Calculations on La3S4 in I-43d with HSEsol yield a unit cell volume (Z = 4) of 642.6 Å³. With LDA, we obtain for orthorhombic SiSe2 in Ibam a unit cell volume (12 atoms) of 311.4 Å³. Calculations on SrC2-II in C2/c with PBEsol yield a unit cell volume of 223.5 Å³ and a number of atoms in the cell of 12. Calculations on Pd5S in P-1 with r2SCAN yield a unit cell volume of 89.28 Å³ and a number of formula units Z of 1. Calculations on SrNH in Pnma with r2SCAN yield a unit cell volume of 166.3 Å³, a number of formula units Z of 4 and a volume per atom of 13.86 Å³. With r²SCAN+U, we obtain for Ca2VReO6 in P21/c a unit cell volume of 227.2 Å³, a number of formula units Z of 2 and a volume per atom of 11.36 Å³. With r2SCAN, we obtain for Rb3BO3 in R-3c a unit cell volume (hexagonal axes, Z = 12) of 1702 Å³. Calculations on PbSbCl in P3m1 with PBE yield a unit cell volume (Z = 1) of 101.1 Å³. Calculations on HfMg2S3O in Cm with vdW-DF-cx yield a unit cell volume of 281.4 Å³, a number of formula units Z of 2 and a volume per atom of 20.10 Å³. With PBEsol, we obtain for PbSiO3 in Pm-3m a unit cell volume of 51.13 Å³ and a number of atoms in the cell of 5. With rigid-ion Morse (force field), we obtain for thortveitite-type Sc2Si2O7 a unit cell volume (22 atoms) of 256.5 Å³. With PBEsol, we obtain for Li2HPS4 in P1 a unit cell volume (Z = 1) of 144.5 Å³.